Simulation summary

- C-type Lu$_{2}$O$_{7}$Si$_{2}$, +3% isotropic strain within the (100) plane: DFT (r2SCAN) (remark: without LO-TO splitting) ω$_{max}$(Γ) 1108 1/cm
- C$_{3}$Mg$_{2}$ (space group #58), at a temperature of 300 K: DFT (r2SCAN) Λ$_{median}$ of heat-carrying phonons 68 nm, thermal-conductivity-weighted median phonon group velocity 4.4 km s⁻¹, median heat-carrier lifetime 13 ps
- H$_{5}$RhSr (space group #57): r2SCAN shifted to the HSE06 gap computed absorption onset energy minus bandgap 0.51 eV, direct absorption onset at α = 10 μm⁻¹ 3.61 eV, absorption coefficient at 589 nm from direct transitions 0.00 per μm, ideal solar cell efficiency for a 0.5 μm thick absorber with direct absorption only 3.7 %
- CCr$_{2}$Fe (space group #62): DFT (r2SCAN) orbital-resolved DOS at E$_{F}$ for Cr 3d (eV⁻¹ per Cr atom) 0.65, orbital-resolved DOS at E$_{F}$ for Fe 3d (eV⁻¹ per Fe atom) 0.74, orbital-resolved DOS at E$_{F}$ for C 2p (eV⁻¹ per C atom) 0.11
- BHf$_{2}$NaO$_{6}$ (space group #14): DFT (r2SCAN) mean atomic volume 11 Å³ per atom
- orthorhombic LaS$_{2}$: HSE06+SOC intrinsic a-axis conductivity normalised by the relaxation time τ at 900 K 0.0037 ×10¹⁸ per Ω m s, intrinsic electrical conductivity in the b direction divided by the relaxation time at 900 K 0.0012 ×10¹⁸ per Ω m s, intrinsic σ/τ along c at 900 K 0.0030 ×10¹⁸ per Ω m s
- Ti3SnN2 (space group P63/mmc): DFT (r2SCAN) unscreened free-carrier plasma energy ħω_p 3.73 eV, lowest unscreened intraband plasma energy over electric-field directions 3.64 eV, lowest plasmon energy ħω_pl 15.05 eV, plasmonic quality factor −ε$_{1}$/ε$_{2}$ at 633 nm 0.37, percentage of solar radiation absorbed by an opaque slab 36 %, visible light transmission (VLT) through a 10 nm film 24 %
- K3AsO3Se (space group P21/m): hybrid DFT (HSE06) computed bandgap 4.0 eV
- GeMoO$_{6}$Ti (space group #163): r2SCAN+U E$_{form}$ -2.3 eV per atom
- monoclinic O$_{6}$WY$_{2}$, mobile holes (h⁺): r2SCAN+SOC (remark: The holes are so heavy that they may hop rather than move in bands, which the calculation assumes) Seebeck coefficient at 600 K and a carrier concentration of 1e+18 cm⁻³ 810 μV K⁻¹, Seebeck coefficient at 600 K and a carrier concentration of 1e+19 cm⁻³ 612 μV K⁻¹, Seebeck coefficient at 600 K and a carrier concentration of 1e+20 cm⁻³ 414 μV K⁻¹, Seebeck coefficient at 600 K and a carrier concentration of 1e+21 cm⁻³ 220 μV K⁻¹
- BaCo$_{2}$In$_{3}$ (space group #63): DFT (r2SCAN) orbital-resolved DOS at E$_{F}$ for Ba 5d (eV⁻¹ per Ba atom) 0.53, orbital-resolved DOS at E$_{F}$ for Co 3d (eV⁻¹ per Co atom) 0.76, orbital-resolved DOS at E$_{F}$ for In 5s (eV⁻¹ per In atom) 0.031, orbital-resolved DOS at E$_{F}$ for In 5p (eV⁻¹ per In atom) 0.36
- CoLa$_{8}$Ni$_{3}$O$_{16}$ (space group #10): r2SCAN+U density 6.93 g/cm3, decomposition energy (negative if stable) 11 meV atom⁻¹